Tl5I2Cl3 (space group C2/m) | r2SCAN+rVV10 shifted to the HSE06 gap | refractive index at long wavelengths 2.22 | electronic permittivity 4.95 | refractive index at 589 nm 2.36 | birefringence at long wavelengths 0.028 | birefringence at 589 nm 0.035 | onset of direct absorption at 1 per μm 2.83 eV